First-principles data

We ran r2SCAN+U on Ba₃BiCr₄P₈O₃₂ (P1) (remark: the magnetic order is undecided) and found that its net moment is 9.00 μB/formula unit.
When ZrHf₃C₂ (R-3m) is calculated with r2SCAN, the net moment is 0.00 μB/formula unit.